Q: What does DFT-r2SCAN give for SnCuAs<sub>2</sub> (space group No. 31)?
A: The reflection dip wavelength λ<sub>dip</sub> is 480 nm and the dip reflectance is 35 %.

Task: estimate the PET-OMAD-S (machine-learned potential) result for SnTi<sub>3</sub>C (space group No. 221).
Answer: G<sub>H</sub> 64.74 GPa, Hill-averaged Young's modulus 169.6 GPa, elastic stiffness constant C<sub>11</sub> 260.8 GPa, elastic stiffness constant C<sub>12</sub> 92.91 GPa, elastic stiffness constant C<sub>44</sub> 54.37 GPa and Poisson's ratio from the Hill-averaged bulk and shear moduli 0.310

Q: What does HSE06+SOC give for ordered Sb<sub>2</sub>Se<sub>1.5</sub>S<sub>1.5</sub> (space group No. 11)?
A: The intrinsic carrier concentration n<sub>i</sub> at T = 900 K is 1.9e+16 cm^-3.

Task: estimate the DFT-r2SCAN result for ScMgAl (space group P63/mmc).
Answer: reflectance (λ = 450 nm) 60 %, reflectance (λ = 550 nm) 56 %, reflectance (λ = 633 nm) 56 % and reflectance (λ = 650 nm) 56 %

Task: estimate the DFT-PBEsol result for ZnNiGe (space group No. 129).
Answer: lowest zone-centre optic mode frequency (negative when imaginary) 99.29 1/cm, phonon-limited in-plane resistivity ρ<sub>ab</sub> at room temperature 14.21 μΩ·cm, phonon-induced electrical resistivity in the c direction at room temperature 12.73 μΩ·cm, e-ph coupling constant 0.417 and average distance an electron travels between collisions at room temperature 7.021 nm

Q: What does MACE-MPA-0 (machine-learned potential) give for Ca2Sc2O5 (space group C2/m)?
A: The G<sub>H</sub> is 65.52 GPa, the Hill-averaged Young's modulus is 168.0 GPa, the Poisson's ratio from the Hill-averaged bulk and shear moduli is 0.282, the longitudinal sound speed in the polycrystalline material is 7.880 km s⁻¹, the polycrystalline transverse sound velocity is 4.340 km s⁻¹ and the Debye temperature from elastic constants is 608.4 K.

Q: What does DFT-r2SCAN give for the (100) surface of colusite Cu<sub>13</sub>Ge<sub>3</sub>MoS<sub>16</sub> (terminated by 3 Cu (out of Cu<sub>7</sub>Ge), with 8 S beneath)?
A: The work function Φ is 5.86 eV.

Q: What does r2SCAN+rVV10 give for a film of Ga<sub>3</sub>PO<sub>7</sub> (11-20) on SnO<sub>2</sub> (100)?
A: The work of interfacial separation is 1.42 J/m2, the minimum atom–atom distance between film and substrate is 1.82 angstrom and the interface dipole Δ is -0.413 eV.

Task: estimate the DFT-r2SCAN result for Sc2RhCu (space group Fm-3m).
Answer: shear modulus 42.5 GPa, Young's modulus E 114 GPa, negative ratio of transverse to axial strain 0.34, D<sub>calc</sub> 6.34 g/cm³, bulk modulus (K) 121 GPa and universal elastic anisotropy index 0.08

Q: What does r2SCAN+rVV10 with HSE06 band edges give for C2/c BiVO4(010) on F-43m BN(100)?
A: The VBM of BiVO<sub>4</sub> relative to BN is -1.35 eV and the CBM of BiVO<sub>4</sub> relative to BN is -4.00 eV.

Q: What does DFT-PBEsol give for VTlBa<sub>2</sub>O<sub>6</sub> (space group No. 148) (with the lattice vectors of Ba<sub>2</sub>TlNbO<sub>6</sub>)?
A: The mean nearest-neighbor separation is 2.126 angstrom and the ⟨d<sub>NN</sub>⟩ (V site, 6-fold coordination) is 1.909 angstrom.

Q: What does DFT-HSE06 give for ordered SrZnInAl<sub>1.5</sub>Ga<sub>0.5</sub> (space group No. 5)?
A: The theoretical band gap is 0.00 eV.

Q: What does strained cells' stresses (r2SCAN+rVV10) give for Al<sub>2</sub>Sr<sub>5</sub>Sb<sub>6</sub> (space group No. 55) (temperature: 300, bands: hse06, carriers: electrons, doping: 19)?
A: The input longitudinal modulus for the AMSET calculation is 76 GPa.

Task: estimate the r2SCAN+rVV10 result for YSc2Sb (space group Cmcm).
Answer: normalized volume derivative of the magnetic moment, (V/M)(dM/dV) 1.33 and bulk modulus (K) 67.2 GPa

Q: What does DFT-r2SCAN give for ordered Mg<sub>0.125</sub>Zn<sub>0.875</sub>O (space group No. 156)?
A: The shear modulus is 43 GPa and the Young's modulus E is 117 GPa.

Q: What does DFT-r2SCAN give for TaScMg<sub>2</sub>O<sub>6</sub> (space group No. 146) (300 K)?
A: The a-axis lattice thermal conductivity is 8.3 W/m·K, the lattice thermal conductivity κ<sub>l</sub> in the b direction is 8.3 W/m·K and the LTC along the c-axis is 8.4 W/m·K.

Task: estimate the r2SCAN+rVV10 result for pilsenite (Bi<sub>4</sub>Te<sub>3</sub>).
Answer: shear modulus 22.0 GPa, Young's modulus E 54.9 GPa, negative ratio of transverse to axial strain 0.25, D<sub>calc</sub> 8.35 g/cm³, bulk modulus (K) 35.1 GPa and universal elastic anisotropy index 2.5
In the lab, it shows a density of 8.45 g/cm³ (pilsenite).

Q: What does DFT-r2SCAN give for AlAgLi<sub>4</sub> (space group No. 71)?
A: The bulk resistivity times mean free path along the axis where the product is largest is 23.1 ×10⁻¹⁶ Ω m².

Q: What does r2SCAN+rVV10 give for La4GeSbSe2 (space group P2/m)?
A: The occupation n_5d per La atom is 2.0, the occupation n_4f per La atom is 0.2, the barycentre of the filled part of the La 4f band referenced to the Fermi energy is -1.98 eV, the occupation n_4s per Ge atom is 1.4, the barycentre of the filled part of the Ge 4s band referenced to the Fermi energy is -7.57 eV and the occupation n_4p per Ge atom is 3.0.

Q: What does r2SCAN with hybrid band edges give for the a-Ti<sub>0.6</sub>Ga<sub>0.4</sub>O<sub>1.1</sub>N<sub>0.47</sub>/GaN interface (remark: a learned potential made the glass; this method failed a lab check: barrier for electrons)?
A: The CBM of Ti<sub>0.6</sub>Ga<sub>0.4</sub>O<sub>1.1</sub>N<sub>0.47</sub> relative to GaN is 0.505 eV.

Q: What does r2SCAN+rVV10 give for GeNbS3 (space group Pnma)?
A: The absorption cross section per unit volume of a small sphere in water from 400 to 700 nm is 15 μm²/μm³ and the absorption cross section per unit volume of a small sphere in water from 700 to 1350 nm is 7.5 μm²/μm³.

Q: What does DFT-PBEsol give for SnCaSe<sub>2</sub> (space group No. 12)?
A: The theoretical band gap is 0.00 eV.

Q: What does DFT-r2SCAN give for the (101) surface of Sc<sub>2</sub>SrO<sub>4</sub> (space group No. 62) (terminated by a half layer of O, with Sc beneath, from the bulk band edges)?
A: The E<sub>vac</sub> − E<sub>CBM</sub> is 2.19 eV.

Q: What does DFT-r2SCAN give for GaZn<sub>2</sub>Fe<sub>5</sub> (space group No. 139)?
A: The bare plasma frequency ω<sub>pl</sub> is 4.83 eV, the rms Fermi velocity ⟨v_F²⟩^(1/2) is 5.11 ×10⁵ m/s, the ρλ is 13.4 ×10⁻¹⁶ Ω m², the minimum plasma energy ħω_p is 4.82 eV, the largest principal plasma frequency is 4.84 eV and the ρ × λ (best axis) is 13.3 ×10⁻¹⁶ Ω m².

Task: estimate the DFT-r2SCAN result for Ga<sub>3</sub>Ni<sub>5</sub>Ba (space group No. 25).
Answer: D<sub>calc</sub> 7.39 g/cm³, crystal binding energy relative to isolated atoms 4.05 eV/atom and DOS(E<sub>F</sub>) 0.659 per eV per atom

Q: What does DFT-r2SCAN give for the N_Y–Y_N double antisite in Y<sub>6</sub>N<sub>5</sub> (space group No. 12) (charge: 0) (remark: ends as another defect, in which an exchanged atom lies far from the site that it was given)?
A: The formation energy of a close antisite pair is 10.64 eV.

Task: estimate the r2SCAN+rVV10 result for HgSr<sub>2</sub>P<sub>2</sub> (space group No. 36).
Answer: theoretical band gap 0.71 eV

Task: estimate the DFT-r2SCAN result for AlTaMg<sub>2</sub>B<sub>8</sub> (space group No. 191).
Answer: mean atomic volume 9.1 Å³ per atom

Q: What does r2SCAN+rVV10 give for C<sub>13</sub>H<sub>12</sub>O<sub>4</sub> (space group No. 4)?
A: The compression modulus is 13 GPa.

Q: What does RPA+ on r2SCAN's orbitals give for Pd<sub>i</sub> diffusion in BN (zinc-blende, q = 0) (remark: this method missed its lab check)?
A: The activation energy for 3D migration is 2.23 eV.

Q: What does DFT-r2SCAN give for RhTl<sub>2</sub>Rb<sub>2</sub>O<sub>6</sub> (space group No. 12)?
A: The on-site magnetic moment m_Rh is 0.54 μ_B.

Task: estimate the DFT-HSE06 result for PbSc2RuO6 (space group R3).
Answer: net spin moment 0.20 μB per atom